First-principles data

* Ge3Mo4Se11 (space group #143): r2SCAN+D4 net magnetic moment 0.00 μB per formula unit
* Hf4CN3 (space group R-3m): r2SCAN-L total magnetic moment 0.00 μB/formula unit
* Sc3Br7Cl (space group #8): r2SCAN+rVV10 magnetic moment 1.00 μB per formula unit
* Li2PrBr3 (space group R3m): r2SCAN+rVV10 (remark: 4f moments left out) net moment 0.00 μB/formula unit
* SrMnSi3O9 (space group P-6c2): PBE+U net moment 0.00 μB/formula unit
* V3Si2C2N3 (space group #160): DFT (PBEsol) net magnetic moment 0.36 μB per formula unit
* thorium disilicide (space group #191): r2SCAN meta-GGA total spin moment per formula unit 0.00 μB
* NaBa4F10 (space group #12): r2SCAN meta-GGA magnetic moment 1.00 μB/formula unit